Within r²SCAN+rVV10, cubic Hg3Te2Br2 (I213) is found to have a conventional cell volume (Z = 4) of 877.5 Å³. tetragonal Pt2AgGa (I4/mmm) was studied in HSE03+SOC, where its conventional cell volume (8 atoms) equals 122.8 Å³. rhombohedral Ba2AuO2I (R-3m) was studied in PBEsol, where its conventional cell volume (hexagonal axes) equals 500.1 Å³ and its number of formula units Z equals 3. Within MACE-MPA-0 (machine-learned potential), orthorhombic Cu12Sn2SiGe (Fmm2) is found to have a conventional cell volume of 861.6 Å³ and a number of formula units Z of 4. Within mBEEF, cubic Y3InO (Pm-3m) is found to have a conventional cell volume (5 atoms) of 109.1 Å³ and a volume per atom of 21.82 Å³. trigonal LaSnAsO (P-3m1) was studied in r²SCAN+rVV10, where its conventional cell volume (Z = 2) equals 180.8 Å³. Within r²SCAN+rVV10, cubic Ca6ZrSe8 (Fm-3m) is found to have a conventional cell volume (Z = 4) of 1610 Å³. Within r2SCAN, cubic YbCu4Ag (F-43m) is found to have a conventional cell volume (24 atoms) of 353.0 Å³. cubic AuTl3 (Pm-3n) was studied in PBEsol, where its conventional cell volume equals 203.8 Å³ and its number of formula units Z equals 2. monoclinic AuSbTe (C2/c) was studied in r²SCAN+D4, where its conventional cell volume (Z = 8) equals 659.8 Å³. Within r²SCAN+SOC, monoclinic YCuSTe (P21/c) is found to have a conventional cell volume of 347.9 Å³, a number of formula units Z of 4 and a volume per atom of 21.75 Å³. Within PBE, hexagonal MoN (P63/mmc) is found to have a conventional cell volume (Z = 4) of 80.58 Å³. urea (CH4ON2) (P-421m) was studied in r2SCAN, where its conventional cell volume equals 145.3 Å³, its number of formula units Z equals 2 and its volume per atom equals 9.080 Å³. Within HSE06+D3, CsBrF4 (Immm) is found to have a conventional cell volume of 470.6 Å³ and a number of atoms in the cell of 24. Within WC, tetragonal HfScCu (I4mm) is found to have a conventional cell volume of 109.6 Å³ and a number of formula units Z of 2. Within r²SCAN+D4, triclinic SOCl3 (P1) is found to have a conventional cell volume (Z = 2) of 263.4 Å³.